Computed values

| formula | space group | functional | unit cell volume (24 atoms) [Å³] |
|---|---|---|---|
| MgCuO2 | Amm2 | MACE-MPA-0 (machine-learned potential) | 230.2 |